First-principles data

Within DFT-r2SCAN, NaAgF6 [R-3] (+2% uniaxial strain along [1-100], other dimensions held) is found to have a softest optical mode frequency at q = 0 (negative if unstable) of 88.39 cm⁻¹, an average high-frequency dielectric constant of 2.662 and an isotropically averaged refractive index n(λ → ∞) of 1.631.

hexagonal BiNaKRb [P63mc] was studied in PET-MAD-S 1.6 (machine-learned potential), where its softest optical mode frequency at q = 0 (negative if unstable) equals 31.32 cm⁻¹.

tetragonal Al5NiY [P4/mmm] was studied in MACE-MPA-0 (machine-learned potential), where its softest optical mode frequency at q = 0 (negative if unstable) equals 137.7 cm⁻¹.

Within DFT-r2SCAN, orthorhombic K2CsBr3 [Immm] is found to have a softest optical mode frequency at q = 0 (negative if unstable) of 41.77 cm⁻¹, an average high-frequency dielectric constant of 2.449 and an isotropically averaged refractive index n(λ → ∞) of 1.565.

tetragonal ZnMg6O7 [I4/mmm] was studied in DFT-PBEsol, where its softest optical mode frequency at q = 0 (negative if unstable) equals 109.9 cm⁻¹, its average κL at 300 K equals 20.83 W/m-K, its κ_lat ⊥ c at 300 K equals 24.71 W/m-K, its c-axis lattice thermal conductivity at 300 K equals 13.07 W/m-K and its isotopically pure lattice thermal conductivity κ_pure at 300 K, averaged over x, y and z equals 21.95 W/m-K.

rhombohedral Zr3SeS5 [R3] (biaxial ε∥ = +0.5%, (0001) plane) was studied in rVV10, where its softest optical mode frequency at q = 0 (negative if unstable) equals 58.89 cm⁻¹.

BaZnAsI [R-3m] was studied in r2SCAN+D3(BJ), where its softest optical mode frequency at q = 0 (negative if unstable) equals 25.22 cm⁻¹.

Within DFT-HSE06, Zn4TaNbN6 [C2] is found to have a softest optical mode frequency at q = 0 (negative if unstable) of 81.31 cm⁻¹.

rhombohedral SrLi4Sb2 [R-3m] ([1-100]–[0001] shear strain: +4.5%) was studied in DFT-HSE06, where its softest optical mode frequency at q = 0 (negative if unstable) equals 65.18 cm⁻¹.

tetragonal Pt4Ti3 [I4/mmm] was studied in MEAM (force field), where its softest optical mode frequency at q = 0 (negative if unstable) equals 83.20 cm⁻¹.

orthorhombic BiInO4 [Cmcm] was studied in DFT-HSE06, where its softest optical mode frequency at q = 0 (negative if unstable) equals 67.98 cm⁻¹.

triclinic ICl3 [P-1] (pressure: 6 GPa) was studied in rVV10, where its softest optical mode frequency at q = 0 (negative if unstable) equals 60.77 cm⁻¹.

Within DFT-PBEsol, monoclinic Na2CN2 [C2/m] is found to have a softest optical mode frequency at q = 0 (negative if unstable) of 128.1 cm⁻¹, an average high-frequency dielectric constant of 2.778 and an isotropically averaged refractive index n(λ → ∞) of 1.667.

L10 CuAu [P4/mmm] was studied in DFT-HSE06, where its softest optical mode frequency at q = 0 (negative if unstable) equals 128.5 cm⁻¹.

monoclinic Lu4S4TeSe [C2/m] was studied in DFT-PBEsol, where its softest optical mode frequency at q = 0 (negative if unstable) equals 10.24 cm⁻¹, its average high-frequency dielectric constant equals 7.379 and its isotropically averaged refractive index n(λ → ∞) equals 2.716.

Within DFT-r2SCAN, La2ScInO6 [R-3] (on the lattice of La2AlInO6) is found to have a softest optical mode frequency at q = 0 (negative if unstable) of -65.40 cm⁻¹.

rhombohedral PbTiZn2O6 [R3] was studied in DFT-PBEsol, where its softest optical mode frequency at q = 0 (negative if unstable) equals 96.16 cm⁻¹, its average high-frequency dielectric constant equals 6.739 and its isotropically averaged refractive index n(λ → ∞) equals 2.596.

rhombohedral Ti2CSb [R-3m] was studied in PET-OMat-S (machine-learned potential), where its softest optical mode frequency at q = 0 (negative if unstable) equals 90.52 cm⁻¹.

Within DFT-r2SCAN, tetragonal SnCdPb2Te4 [P4mm] (biaxial ε∥ = -2.4%, (110) plane) is found to have a softest optical mode frequency at q = 0 (negative if unstable) of -47.38 cm⁻¹.

Within DFT-PBEsol, orthorhombic AuCs2As [Cmcm] (biaxial ε∥ = -1.5%, (001) plane) is found to have a softest optical mode frequency at q = 0 (negative if unstable) of 29.45 cm⁻¹.

Within PET-OMat-S+D3(BJ) (machine-learned potential), BiInSb2S6 [Cm] (at 2 GPa) is found to have a softest optical mode frequency at q = 0 (negative if unstable) of 53.66 cm⁻¹.

rhombohedral Hg3CdSe4 [R3m] (pressure: 0.5 GPa) was studied in Stillinger-Weber (force field), where its softest optical mode frequency at q = 0 (negative if unstable) equals 33.49 cm⁻¹.

Within DFT-PBEsol, tetragonal Sn2ZnCdSb4 [I-4] (pressure: 4.5 GPa) is found to have a softest optical mode frequency at q = 0 (negative if unstable) of 18.10 cm⁻¹.

Within MACE-MPA-0 (machine-learned potential), MgLaGe2 [P4/mmm] (on the lattice of MgLaSn2) is found to have a softest optical mode frequency at q = 0 (negative if unstable) of -90.06 cm⁻¹.